- Zn2GaSn (I-42d): DFT-r2SCAN average QTAIM charge of Zn 0.06 e, average QTAIM charge of Ga -0.06 e, average QTAIM charge of Sn -0.07 e
- CaCrF6 (R-3): r2SCAN+U bulk modulus B 12 GPa
- Rb2PdH6 (Fm-3m): DFT (LDA) minimum optical phonon frequency ω_min at the Γ point (imaginary modes negative) 81.76 cm^-1
- Y3N2 (R-3m): r2SCAN+D3(BJ) minimum optical phonon frequency ω_min at the Γ point (imaginary modes negative) 91.43 cm^-1
- TlYCu2F8 (I422): DFT-r2SCAN absolute value of the spin moment μS at the Cu site (SOC included) 0.76 μB
- Sr5Si3/Si(001) contact, with interfacial B: r2SCAN with HSE06 band edges (remark: this method failed its lab check) n-type SBH 0.63 eV, p-type SBH 0.49 eV
- Sr2YbS3 (P-3m1): r2SCAN+rVV10 Fermi-level DOS projected onto Sr 4d orbitals (per eV per Sr atom) 0.018, Fermi-level DOS projected onto Yb 5d orbitals (per eV per Yb atom) 0.018, Fermi-level DOS projected onto Yb 4f orbitals (per eV per Yb atom) 2.42, Fermi-level DOS projected onto S 3p orbitals (per eV per S atom) 0.007
- Ba5PtAu2O (Cmc21): DFT-r2SCAN bulk modulus B 23 GPa
- PNO (Cc), sulfur substitutional on oxygen (SO), 1 of 12 replaced: BLYP (remark: doubtful: it includes the strain energy of another functional's geometry) substitutional energy 3.74 eV
- CaLa2ZrO6 (10-14) (R-3), top layer 2 O, then LaO: DFT-r2SCAN depth of empty surface states below the conduction band minimum 0.51 eV, mean tensile surface stress (τ11 + τ22)/2 1.2 N/m
- Sc2Se3 (Fddd), n-type conduction: HSE06 + spin-orbit coupling Seebeck coefficient α for a doping density of 1e+18/cm³ at 900 K -647 uV/K, Seebeck coefficient α for a doping density of 1e+19/cm³ at 900 K -451 uV/K, Seebeck coefficient α for a doping density of 1e+20/cm³ at 900 K -256 uV/K, Seebeck coefficient α for a doping density of 1e+21/cm³ at 900 K -90 uV/K
- Nd3Co3Ga (Cmcm): DFT-r2SCAN elastic stiffness constant C11 122 GPa, elastic stiffness constant C12 53.4 GPa, elastic stiffness constant C13 51.3 GPa, elastic stiffness constant C22 83.1 GPa, elastic stiffness constant C23 60.3 GPa, elastic stiffness constant C33 94.8 GPa
- TiRh (P4/mmm), -3% uniaxial strain along [001]: DFT-r2SCAN mean strain normal to the load axis 1.346 %
- As2Se3 (C2/m), Ru substituting for As (6-fold site), 1 in 12: vdW-DF2 (remark: doubtful: the moment doesn't fit the electron count, so bands are partly filled on this k-mesh) total spin magnetic moment of the cell 0.749 μB, highest spin moment of any atom 0.374 μB
- MgSc2O4 (R3m): DFT (LDA) CBM effective mass 0.95 m0
- In4LaCd (P4/mmm): PET-OMAD-S (machine-learned potential) elastic stiffness c11 49.34 GPa, elastic stiffness c12 54.48 GPa, elastic stiffness c13 34.76 GPa, elastic stiffness c33 102.2 GPa, elastic stiffness c44 20.28 GPa
- ScV2O4 (I4_1/amd): DFT-HSE06 calculated electronic band gap 0.00 eV
- Au3In2Sn (P2_1/m), 119Sn Mössbauer parameters: DFT-r2SCAN Sn IS vs. CaSnO3 or SnO2 2.40 mm/s, tin quadrupole splitting Δ -0.31 mm/s, main component Vzz of the EFG tensor at Sn 3.71 ×10²¹ V/m², asymmetry parameter η of the Sn EFG tensor 0.32
- Ga2Al3P5 (I-4m2), fixed Ga2Al3As5 cell: PBEsol+D3(BJ) calculated minimum direct energy gap 1.508 eV
- Nb8Zn (I4/mmm): DFT-r2SCAN density 8.46 g cm⁻³, decomposition energy (negative if stable) 38 meV atom⁻¹, cohesive energy per atom 5.88 eV atom⁻¹, electronic density of states at the Fermi level N(EF) 0.95 per eV per atom
- TiOCl (Pmmn): PBE0 (remark: in its own antiferromagnetic order) magnetic moment 0.00 μB/atom
- NbCuNi6 (Cmmm), -3% (001) biaxial strain, out-of-plane dimension fixed: PET-OMAD-S (machine-learned potential) minimum optical phonon frequency ω_min at the Γ point (imaginary modes negative) 127.3 cm^-1
- Sc8CuGa2 (C2/m): DFT-r2SCAN bulk modulus B 68 GPa
- ScNbO4 (I41/a): DFT-HSE06 ε∞ 4.79, optical refractive index 2.19, linear birefringence 0.107, reflectance R (hν < Eg) 0.139, electronic polarizability αe 8.74 Å³ per formula unit